GFN1-xTB (tight binding) gives rhombohedral Al3As5BIn in #160 a unit cell volume (hexagonal axes, 30 atoms) of 621.0 Å³.

PET-OMat-S (machine-learned potential) gives monoclinic MgSe3SiTeTl2 in #8 a unit cell volume of 481.4 Å³ and a number of atoms in the cell of 16.

r2SCAN gives orthorhombic As3CoMn3Rh2 in #38 a unit cell volume of 260.1 Å³ and a number of atoms in the cell of 18.

PBEsol gives W2CuNi in P4/mmm a unit cell volume (4 atoms) of 52.98 Å³.

HSE06 gives scheelite-type CaF4Zn a unit cell volume (Z = 4) of 311.8 Å³ and a volume per atom of 12.99 Å³.

GFN1-xTB (tight binding) predicts that MgTi2O4 in Fd-3m has a unit cell volume of 517.4 Å³ and a number of atoms in the cell of 56.

PW91 gives orthorhombic NiRu3Si8 in #65 a unit cell volume (24 atoms) of 360.5 Å³.

vdW-DF2 predicts that tetragonal Ga2SnTe in #122 has a unit cell volume (16 atoms) of 558.8 Å³.